Computed values

Q: What does r2SCAN give for CuAu2F12 in C2/c?
A: The density-of-states mass of conduction electrons is 3.9 mₑ, the effective DOS N<sub>c</sub> (T = 300 K) is 1.9e+20 cm^-3, the energy separation to the next conduction band of the same spin is 0.00 eV, the separation between E<sub>c</sub>↑ and E<sub>c</sub>↓ is 0.76 eV, the m<sub>h</sub>* is 29 mₑ and the DOS effective mass m*<sub>DOS</sub> (holes) is 16 mₑ.

Task: estimate the r2SCAN+U result for Ni2HfGeO6 in R3.
Answer: density-of-states mass of conduction electrons 13 mₑ, effective DOS N<sub>c</sub> (T = 300 K) 1.1e+21 cm^-3, energy separation to the next conduction band of the same spin 0.03 eV, separation between E<sub>c</sub>↑ and E<sub>c</sub>↓ 0.15 eV, m<sub>h</sub>* 5.3 mₑ and DOS effective mass m*<sub>DOS</sub> (holes) 11 mₑ

Task: estimate the r2SCAN result for rhombohedral potassium magnesium fluoride K<sub>4</sub>MgF<sub>6</sub> in R-3c, No. 167.
Answer: density-of-states mass of conduction electrons 0.60 mₑ, effective DOS N<sub>c</sub> (T = 300 K) 1.2e+19 cm^-3, energy difference between the first and second conduction bands 1.58 eV, m<sub>h</sub>* 44 mₑ, DOS effective mass m*<sub>DOS</sub> (holes) 38 mₑ and N<sub>V</sub> (300 K) 5.9e+21 cm^-3

Task: estimate the r2SCAN+U result for orthorhombic zinc cobalt plutonium oxide ZnCoPu<sub>2</sub>O<sub>8</sub> in Cmmm, No. 65.
Answer: density-of-states mass of conduction electrons 7.4 mₑ, effective DOS N<sub>c</sub> (T = 300 K) 5e+20 cm^-3, energy separation to the next conduction band of the same spin 0.03 eV, m<sub>h</sub>* 4.1 mₑ, DOS effective mass m*<sub>DOS</sub> (holes) 7.5 mₑ and N<sub>V</sub> (300 K) 5.1e+20 cm^-3